formula, theory, remark, result
orthorhombic Cu2GeTe3(101) grown on wurtz-stannite Cu2CdSiSe4(110), r2SCAN+rVV10, this method failed a lab check: work of separation, work of separation W_sep 0.44 J/m2
cubic CoAl(110) grown on hexagonal WC(10-10), r2SCAN+rVV10, -, work of separation W_sep 4.57 J/m2; minimum distance across the interface d_min 1.89 Å; contact potential difference V_CPD -0.462 eV
Al(111)/HfO2(001) (tetragonal zirconia structure), r2SCAN+rVV10, this method failed its lab check, work of separation W_sep 1.29 J/m2; work of adhesion (capped at twice the metal surface energy) 1.29 J/m2; Young–Dupré contact angle 76 deg
cubic Mo3Ge(110) grown on rhombohedral NiS(02-21), r2SCAN+rVV10, -, work of separation W_sep 3.94 J/m2; minimum distance across the interface d_min 2.28 Å; contact potential difference V_CPD -1.12 eV